[r²SCAN] La2NiIr4As3 (P-4m2): G = 71.7 GPa, tensile modulus = 189 GPa, Poisson ratio (ν) = 0.32, volumetric mass density = 12.2 g/cm³, bulk modulus under hydrostatic loading = 172 GPa, universal anisotropic index = 0.04
[HSE06+SOC] γ-bismuth tungstate, p-type carriers (remark: The holes are so heavy that they may hop rather than move in bands, which the calculation assumes): Seebeck coefficient (1e+18 cm⁻³ doping, 300 K) = 742 uV/K, Seebeck coefficient (1e+19 cm⁻³ doping, 300 K) = 544 uV/K, Seebeck coefficient (1e+20 cm⁻³ doping, 300 K) = 346 uV/K, Seebeck coefficient (1e+21 cm⁻³ doping, 300 K) = 151 uV/K
[HSE12s] Ga₄PAs₂Sb (Pm), neutral Sb antisite on the As site (Sb_As) (site 1 of 2), 32 atoms/cell: calculated largest energy gap near the Fermi level = 0.731 eV, calculated electronic gap between occupied and empty levels = 0.731 eV
[r2SCAN+rVV10] melt-quenched amorphous Ge₃₁Te₆₉ (remark: a learned potential made the glass): harmonic specific heat at 100 K = 0.179 J/(g K), harmonic specific heat at 150 K = 0.201 J/(g K), harmonic specific heat at 200 K = 0.211 J/(g K), harmonic specific heat at 250 K = 0.216 J/(g K), harmonic specific heat at 300 K = 0.219 J/(g K), harmonic specific heat at 400 K = 0.222 J/(g K)
[r2SCAN+rVV10] C₂H₂AgClN₂S₂ (P2₁2₁2₁): calculated single-layer band gap = 2.50 eV, calculated smallest direct gap of the isolated layer = 2.79 eV
[r²SCAN] V₂CrIrN (P4/mmm): electric field gradient Vzz at V = -6.25 ×10²¹ V/m², V quadrupolar asymmetry parameter ηQ = 0.28, magnitude of the V quadrupole coupling constant = 7.86 MHz, highest NQR transition frequency for V = 1.67 MHz, electric field gradient Vzz at Cr = -3.62 ×10²¹ V/m², Cr quadrupolar asymmetry parameter ηQ = 0.43
[r²SCAN] Cd3UO6 (R-3): minimum U–O interatomic distance = 2.09 Å, minimum Cd–O interatomic distance = 2.22 Å
[r2SCAN+U shifted to the HSE06 gap] Sn3MoF9 (Cc): direct optical absorption onset E_onset at 1 μm⁻¹ = 3.33 eV, calculated absorption onset energy minus bandgap = 0.16 eV, direct optical absorption onset E_onset at 10 μm⁻¹ = 3.95 eV, coefficient of direct absorption for 589 nm light = 0.00 per μm, theoretical maximum power conversion efficiency of a 0.5 μm thick solar cell from direct absorption = 2.0 %
[r2SCAN+rVV10] AcHI (R-3m): wavelength of the dip in R(λ) = 410 nm, reflectance R(λ_dip) = 8 %
[r2SCAN+U] BaYCoMnO₅ (P4mm): calculated bandgap energy = 0.00 eV
[r2SCAN+rVV10] Mn₇Ge₃ (I4/mmm): calculated bandgap energy = 0.00 eV
[r²SCAN] W₃Mo₂Ru₅ (P4/mmm): electronic density of states near the Fermi level (within about 0.2 eV) = 0.956 states/eV per atom
[GGA-PBEsol] TiSi2-type RuAl₂, pressure: 4 GPa (remark: without LO-TO splitting): highest-frequency Γ mode without LO–TO splitting = 484 cm^-1
[r²SCAN] YMgZn₁₀ (Pmmm): N_4d(EF) of Y in states/(eV·Y atom) = 0.88, N_3d(EF) of Zn in states/(eV·Zn atom) = 0.007
[r2SCAN+rVV10 with HSE06 band edges] rhombohedral BiAlO₃ (11-20) covered by orthorhombic GdAlO₃ (001) (remark: 4f levels left out): ΔEv (GdAlO₃ relative to BiAlO₃) = -0.360 eV, ΔEc (GdAlO₃ relative to BiAlO₃) = 2.80 eV
[r²SCAN] YZr₂Pb (Cmcm): n(Pb 6p) per atom summed over filled states = 3.3, Pb 6p-band center vs. EF (occupied states) = -2.15 eV
[r2SCAN+rVV10] TaRhGa (P63/mmc): atomic volume = 14.9 Å³/atom
[r²SCAN] KNaAs₂O₆ (C2/c): convex hull distance ΔE_hull = 29 meV/atom, cohesive energy = 4.09 eV atom⁻¹, volumetric mass density = 3.42 g/cm³
[r²SCAN] Ba₅Pd₂In (I4/mcm): product of resistivity and electron mean free path along the least favourable axis = 71.1 ×10⁻¹⁶ Ω m², current spin polarization = 3 %
[r²SCAN] AcPd₂Al₅ (Immm), (103) surface plane: electron work function = 3.93 eV
[r²SCAN] Ca₃Au₂Al₄ (C2/m): E_form = -0.55 eV atom⁻¹
[r2SCAN+SOC] FrFeS₂ (C2/c): MAE density = 0.15 MJ/m³, MAE = 0.12 meV per magnetic atom
[MGGAC] C₁₀H₁₂N₂O₄ (P-1) (remark: doubtful): mh* (harmonic average over directions) = 2.118 m₀
[r²SCAN] Y₃Cu₂Ga₄ (C2/m): atomic volume = 19.5 Å³/atom
[r2SCAN with HSE06 band edges] Sr₆SnO₈ (Fm-3m), native Sn interstitial (Snᵢ) (remark: further charges may be stable): ε(+4/+3) − Ev = 1.61 eV, Ec − ε(+4/+3) = 2.36 eV, ε(+3/+2) − Ev = 1.66 eV, Ec − ε(+3/+2) = 2.31 eV, ε(+2/0) − Ev = 3.51 eV, Ec − ε(+2/0) = 0.46 eV
[r²SCAN] SrCu₂GeS₄ (P3₂21), (01-12) surface plane, top layer S, then CuS: mean of the two principal surface stresses (tension positive) = 0.2 N/m
[LAK] RuRhFe2P4 (Pm) (remark: doubtful): magnetic moment per atom = 0.05 μB/atom
[r2SCAN+SOC] La₇Ta₃W₄O₃₀ (P-1): spin-orbit-induced spin splitting in the valence band = 0.00 meV, valence-band spin-splitting strength αv = 0.00 eV Å, spin splitting ΔCB = 0.00 meV, coefficient α of the linear-in-k spin splitting in the conduction band = 0.00 eV Å
[r²SCAN] Sc₄PdPt₃ (P4/mmm): DOS(EF) (with SOC) = 0.55 per eV per atom
[r2SCAN+rVV10] TiMoTc (Cmcm): G = 119 GPa, tensile modulus = 307 GPa
[r2SCAN+rVV10] C₅H₈N₆OS₂ (P-1): average QTAIM atomic volume of C = 7.4 Å^3, average QTAIM atomic volume of H = 4.5 Å^3, average QTAIM atomic volume of O = 15.8 Å^3, average QTAIM atomic volume of N = 14.1 Å^3, average QTAIM atomic volume of S = 26.5 Å^3
[HSE] strontium tetrachloroaluminate (SrAl₂Cl₈) (P2/c): calculated minimum direct energy gap = 6.75 eV, calculated Eg^SOC = 6.75 eV